Ge 3d5/2 in inverse perovskite Sr<sub>3</sub>GeO [No. 62] was studied in HSE, where its binding energy from the valence band top equals 27.50 eV. The In 3d5/2 core level of delafossite AgInO2 [R-3m] was studied in HSE, where its binding energy from the valence band top equals 440.06 eV. Ba 3d in Ba<sub>2</sub>ZnO<sub>3</sub> [No. 15] (reference: barium, in space group 229) was studied in r²SCAN, where its binding energy from the valence band top equals 778.39 eV, its binding energy shift equals -2.11 eV, its initial state part of the shift equals -3.83 eV and its screening part of the shift equals 1.71 eV. In 3d in chalcopyrite copper indium telluride (reference: indium, in space group 139) was studied in r²SCAN, where its binding energy from the valence band top equals 444.72 eV, its binding energy shift equals 0.82 eV, its initial state part of the shift equals 0.36 eV and its screening part of the shift equals 0.47 eV. O 1s in CaAl<sub>4</sub>O<sub>7</sub> (CA2) [No. 15] was studied in HSE, where its binding energy from the valence band top equals 527.48 eV. The Zr 3d5/2 core level of PbZrO3 [Pbam] was studied in HSE, where its binding energy from the valence band top equals 178.40 eV. Within HSE, O 1s in perovskite lanthanum indate is found to have a binding energy from the valence band top of 526.27 eV. Within HSE, Zn 2p3/2 in Zn<sub>2</sub>TeSe [No. 115] is found to have a binding energy from the valence band top of 1018.62 eV. The Cd 3d core level of HgCd7Te8 [F-43m] (reference: cadmium, in space group 194) was studied in r²SCAN, where its binding energy from the valence band top equals 404.66 eV, its binding energy shift equals -0.54 eV, its initial state part of the shift equals -1.32 eV and its screening part of the shift equals 0.78 eV. Mg 2p3/2 in MgGeAs<sub>2</sub> (magnesium germanium arsenide) [No. 122] was studied in HSE, where its binding energy from the valence band top equals 49.28 eV. As 3d in Ga<sub>7</sub>AlAs<sub>8</sub> [No. 216] (reference: arsenic, in space group 166) was studied in r²SCAN, where its binding energy from the valence band top equals 40.40 eV, its binding energy shift equals -1.30 eV, its initial state part of the shift equals -1.63 eV and its screening part of the shift equals 0.33 eV. Ti 2p3/2 in BaSrTi<sub>2</sub>O<sub>6</sub> (BST50) [No. 107] was studied in HSE, where its binding energy from the valence band top equals 455.52 eV. Within r²SCAN, S 2p in 1T-platinum(IV) sulfide (reference: 2H-TaS2, in space group 194) is found to have a binding energy from the valence band top of 161.67 eV, a binding energy shift of 0.86 eV, an initial state part of the shift of 0.99 eV and a screening part of the shift of -0.12 eV. The O 1s core level of Bi2TeO6 [Cmce] (reference: IrO2, in space group 136) was studied in r²SCAN, where its binding energy from the valence band top equals 528.31 eV, its binding energy shift equals -1.69 eV, its initial state part of the shift equals -2.84 eV and its screening part of the shift equals 1.15 eV. Within HSE, Ga 2p3/2 in β-gallium(II) sulfide is found to have a binding energy from the valence band top of 1114.04 eV. Within r²SCAN, the Ga 2p core level of CuAu-ordered Ga2AsP [P-4m2] (reference: gallium, in space group 64) is found to have a binding energy from the valence band top of 1116.59 eV, a binding energy shift of 0.19 eV, an initial state part of the shift of -0.42 eV and a screening part of the shift of 0.61 eV. Within r²SCAN, the Zr 3d core level of ZrS2I2 [C2/m] (reference: zirconium, in space group 194) is found to have a binding energy from the valence band top of 180.06 eV, a binding energy shift of 1.26 eV, an initial state part of the shift of 0.35 eV and a screening part of the shift of 0.90 eV. Within r²SCAN, Hf 4f in Hf<sub>3</sub>ZrO<sub>8</sub> [No. 1] (reference: hafnium, in space group 194) is found to have a binding energy from the valence band top of 14.35 eV, a binding energy shift of 0.15 eV, an initial state part of the shift of -1.76 eV and a screening part of the shift of 1.91 eV. Within HSE, O 1s in Mo<sub>2</sub>O<sub>3</sub> (molybdenum sesquioxide) [No. 167] is found to have a binding energy from the valence band top of 529.33 eV. The Ba 3d5/2 core level of BaAgAs [P63/mmc] was studied in HSE, where its binding energy from the valence band top equals 776.07 eV. Within HSE, the C 1s core level of 3C-SiC [F-43m] is found to have a binding energy from the valence band top of 280.80 eV. Within HSE, Se 3d5/2 in V<sub>2</sub>Se<sub>9</sub> [No. 15] is found to have a binding energy from the valence band top of 53.15 eV. Se 3d5/2 in Cu<sub>2</sub>CdGeSe<sub>2</sub>S<sub>2</sub> [No. 5] was studied in HSE, where its binding energy from the valence band top equals 53.25 eV. Within HSE, Ba 3d5/2 in BaCoOS [No. 63] is found to have a binding energy from the valence band top of 774.53 eV.